We ran PBEsol on Ge₃Si₂Sn (P3m1, No. 156) and found that its volume of the unit cell (6 atoms) is 141.6 Å³.
When H₆RhY (R-3m, No. 166) is calculated with PBEsol, the volume of the conventional unit cell (hexagonal axes, 24 atoms) is 188.7 Å³ and the volume per atom is 7.864 Å³.
When CInMo₂ (R3m, No. 160) is calculated with r2SCAN+SOC, the cell volume V (hexagonal axes) is 174.4 Å³, the number of formula units Z is 3 and the volume per atom is 14.54 Å³.
We ran HSE06+D3 on I₃Sc (R-3, No. 148) and found that its cell volume V (hexagonal axes) is 962.8 Å³ and its number of atoms in the cell is 24.
We ran SevenNet-0 (machine-learned potential) on BaLaNbO₆Zn (P1, No. 1) and found that its conventional cell volume (10 atoms) is 137.9 Å³.
We ran PBE on K3P (P63/mmc) and found that its unit cell volume is 288.8 Å³, its number of formula units Z is 2 and its volume per atom is 36.10 Å³.
When Hf2VMoN2 (Amm2) is calculated with PET-OMat-S (machine-learned potential), the unit cell volume (12 atoms) is 161.2 Å³ and the volume per atom is 13.43 Å³.
When In₄NP₂Sb (P3m1, No. 156) is calculated with PBEsol, the unit cell volume is 197.7 Å³ and the number of atoms in the cell is 8.
When AsGaIn₂Sb₂ (Cm, No. 8) is calculated with r2SCAN, the unit cell volume (Z = 2) is 296.3 Å³.
When Heusler AlHfPd₂ (Fm-3m, No. 225) is calculated with PBE0, the cell volume is 261.4 Å³ and the number of formula units Z is 4.
We ran PBEsol on As₂NiSrTi (I-4m2, No. 119) and found that its unit cell volume (10 atoms) is 196.0 Å³.
We ran r2SCAN on As₂O₈Sr₃ (R-3m, No. 166) and found that its cell volume V (hexagonal axes) is 542.5 Å³ and its number of atoms in the cell is 39.